Simulation summary

Crystal & Space group & Method & Result \\
\hline
Ru2 Ta1 & Pnma & r²SCAN & mean atoms-in-molecules (AIM) charge on Ta 1.39 e; mean atoms-in-molecules (AIM) charge on Ru -0.69 e \\
Rh1 Zn2 Zr1 & Pmmn & r²SCAN & mean atoms-in-molecules (AIM) charge on Zr 1.57 e; mean atoms-in-molecules (AIM) charge on Rh -1.20 e; mean atoms-in-molecules (AIM) charge on Zn -0.19 e \\
C$_{28}$H$_{34}$N$_{4}$O$_{4}$ & P$\bar{1}$ & r2SCAN+rVV10 & mean atoms-in-molecules (AIM) charge on C 0.24 e; mean atoms-in-molecules (AIM) charge on H 0.02 e; mean atoms-in-molecules (AIM) charge on O -1.14 e; mean atoms-in-molecules (AIM) charge on N -0.73 e \\
LiBaGaF6 & P312 & r²SCAN & mean atoms-in-molecules (AIM) charge on Li 0.92 e; mean atoms-in-molecules (AIM) charge on Ba 1.77 e; mean atoms-in-molecules (AIM) charge on Ga 2.19 e; mean atoms-in-molecules (AIM) charge on F -0.81 e \\
La1 Pa1 S6 Sr2 & R3 & r2SCAN+rVV10 & mean atoms-in-molecules (AIM) charge on Sr 1.57 e; mean atoms-in-molecules (AIM) charge on La 1.94 e; mean atoms-in-molecules (AIM) charge on Pa 2.39 e; mean atoms-in-molecules (AIM) charge on S -1.24 e \\
Am1 I2 & P2$_{1}$/c & r2SCAN+rVV10 & mean atoms-in-molecules (AIM) charge on Am 1.41 e; mean atoms-in-molecules (AIM) charge on I -0.70 e \\
Ag1 Pt2 Zn6 & C2/m & r²SCAN & mean atoms-in-molecules (AIM) charge on Pt -1.04 e; mean atoms-in-molecules (AIM) charge on Ag -0.07 e; mean atoms-in-molecules (AIM) charge on Zn 0.36 e \\
TlHgPS4 & P21/m & r2SCAN+rVV10 & mean atoms-in-molecules (AIM) charge on Tl 0.69 e; mean atoms-in-molecules (AIM) charge on Hg 0.68 e; mean atoms-in-molecules (AIM) charge on P 1.58 e; mean atoms-in-molecules (AIM) charge on S -0.74 e \\
KScNb6Cl18 & R3 & r²SCAN & mean atoms-in-molecules (AIM) charge on K 0.90 e; mean atoms-in-molecules (AIM) charge on Sc 2.03 e; mean atoms-in-molecules (AIM) charge on Nb 1.39 e; mean atoms-in-molecules (AIM) charge on Cl -0.63 e \\
Ga1 La4 Rh2 & Cc & r²SCAN & mean atoms-in-molecules (AIM) charge on La 1.16 e; mean atoms-in-molecules (AIM) charge on Rh -1.71 e; mean atoms-in-molecules (AIM) charge on Ga -1.22 e \\
Fe3 Se4 & P$\bar{1}$ & r²SCAN & mean atoms-in-molecules (AIM) charge on Fe 0.82 e; mean atoms-in-molecules (AIM) charge on Se -0.62 e \\
RbLi2CeI6 & R3 & r2SCAN+U & mean atoms-in-molecules (AIM) charge on Rb 0.84 e; mean atoms-in-molecules (AIM) charge on Li 0.92 e; mean atoms-in-molecules (AIM) charge on Ce 1.88 e; mean atoms-in-molecules (AIM) charge on I -0.76 e \\
Mg3 Se2 Te1 & Cc & r2SCAN+rVV10 & mean atoms-in-molecules (AIM) charge on Mg 1.64 e; mean atoms-in-molecules (AIM) charge on Te -1.59 e; mean atoms-in-molecules (AIM) charge on Se -1.66 e \\
TlLaO & P4/nmm & r²SCAN & mean atoms-in-molecules (AIM) charge on Tl -0.56 e; mean atoms-in-molecules (AIM) charge on La 1.93 e; mean atoms-in-molecules (AIM) charge on O -1.37 e \\
RbZnScSe3 & Cmcm & r2SCAN+rVV10 & mean atoms-in-molecules (AIM) charge on Rb 0.82 e; mean atoms-in-molecules (AIM) charge on Zn 0.73 e; mean atoms-in-molecules (AIM) charge on Sc 1.82 e; mean atoms-in-molecules (AIM) charge on Se -1.12 e \\
Ag1 Cl6 Cr1 Na2 & P2$_{1}$/c & r2SCAN+U & mean atoms-in-molecules (AIM) charge on Na 0.90 e; mean atoms-in-molecules (AIM) charge on Ag 0.66 e; mean atoms-in-molecules (AIM) charge on Cr 1.66 e; mean atoms-in-molecules (AIM) charge on Cl -0.69 e \\
Ru2 V2 Y1 & I4/mmm & r²SCAN & mean atoms-in-molecules (AIM) charge on Y 1.71 e; mean atoms-in-molecules (AIM) charge on V 0.85 e; mean atoms-in-molecules (AIM) charge on Ru -1.70 e \\
O7 Ru1 Y3 & Amm2 & r²SCAN & mean atoms-in-molecules (AIM) charge on Y 2.25 e; mean atoms-in-molecules (AIM) charge on Ru 2.16 e; mean atoms-in-molecules (AIM) charge on O -1.27 e \\
Ag1 F6 Rh1 Tl2 & Fm$\bar{3}$m & r²SCAN & mean atoms-in-molecules (AIM) charge on Tl 0.90 e; mean atoms-in-molecules (AIM) charge on Ag 0.87 e; mean atoms-in-molecules (AIM) charge on Rh 1.61 e; mean atoms-in-molecules (AIM) charge on F -0.71 e \\
B2 Mg1 O6 Ra2 & R$\bar{3}$m & r²SCAN & mean atoms-in-molecules (AIM) charge on Ra 1.63 e; mean atoms-in-molecules (AIM) charge on Mg 1.78 e; mean atoms-in-molecules (AIM) charge on B 2.38 e; mean atoms-in-molecules (AIM) charge on O -1.64 e \\
Ga3 Nb12 Sn1 & Pmmm & r²SCAN & mean atoms-in-molecules (AIM) charge on Nb 0.30 e; mean atoms-in-molecules (AIM) charge on Ga -0.87 e; mean atoms-in-molecules (AIM) charge on Sn -1.02 e \\
Ba1 F6 Hf1 & Fm$\bar{3}$m & r²SCAN & mean atoms-in-molecules (AIM) charge on Ba 1.79 e; mean atoms-in-molecules (AIM) charge on Hf 2.92 e; mean atoms-in-molecules (AIM) charge on F -0.79 e \\
Ge4 Ir3 Ni1 Y2 & P$\bar{4}$m2 & r²SCAN & mean atoms-in-molecules (AIM) charge on Y 1.82 e; mean atoms-in-molecules (AIM) charge on Ni -0.13 e; mean atoms-in-molecules (AIM) charge on Ir -1.40 e; mean atoms-in-molecules (AIM) charge on Ge 0.18 e \\
Br12 Cs5 Tl2 & P$\bar{1}$ & r2SCAN+rVV10 & mean atoms-in-molecules (AIM) charge on Cs 0.85 e; mean atoms-in-molecules (AIM) charge on Tl 1.06 e; mean atoms-in-molecules (AIM) charge on Br -0.53 e \\
Pt1 Sn3 Y3 & C2/m & r²SCAN & mean atoms-in-molecules (AIM) charge on Y 1.60 e; mean atoms-in-molecules (AIM) charge on Pt -1.76 e; mean atoms-in-molecules (AIM) charge on Sn -1.02 e \\
RbTlNpTe3 & P21/m & r2SCAN+rVV10 & mean atoms-in-molecules (AIM) charge on Rb 0.80 e; mean atoms-in-molecules (AIM) charge on Tl 0.25 e; mean atoms-in-molecules (AIM) charge on Np 1.66 e; mean atoms-in-molecules (AIM) charge on Te -0.90 e \\
Bi1 Ca1 O6 Y2 & R3 & r²SCAN & mean atoms-in-molecules (AIM) charge on Ca 1.59 e; mean atoms-in-molecules (AIM) charge on Y 2.23 e; mean atoms-in-molecules (AIM) charge on Bi 2.10 e; mean atoms-in-molecules (AIM) charge on O -1.36 e \\
B2 C2 Ca1 & P4/mbm & r²SCAN & mean atoms-in-molecules (AIM) charge on Ca 1.49 e; mean atoms-in-molecules (AIM) charge on B 1.84 e; mean atoms-in-molecules (AIM) charge on C -2.59 e \\
CaBiVO5 & P21/c & r²SCAN & mean atoms-in-molecules (AIM) charge on Ca 1.64 e; mean atoms-in-molecules (AIM) charge on Bi 1.96 e; mean atoms-in-molecules (AIM) charge on V 2.25 e; mean atoms-in-molecules (AIM) charge on O -1.17 e \\
Ba1 Ce1 Cu1 S3 & Cmcm & r2SCAN+rVV10 & mean atoms-in-molecules (AIM) charge on Ba 1.49 e; mean atoms-in-molecules (AIM) charge on Ce 1.83 e; mean atoms-in-molecules (AIM) charge on Cu 0.40 e; mean atoms-in-molecules (AIM) charge on S -1.24 e \\
Pt4Zn4Ga3 & Immm & r²SCAN & mean atoms-in-molecules (AIM) charge on Pt -1.01 e; mean atoms-in-molecules (AIM) charge on Zn 0.48 e; mean atoms-in-molecules (AIM) charge on Ga 0.70 e \\
K1 Se4 Te1 Tl1 & Cm & r2SCAN+rVV10 & mean atoms-in-molecules (AIM) charge on K 0.81 e; mean atoms-in-molecules (AIM) charge on Tl 0.56 e; mean atoms-in-molecules (AIM) charge on Te 0.36 e; mean atoms-in-molecules (AIM) charge on Se -0.43 e \\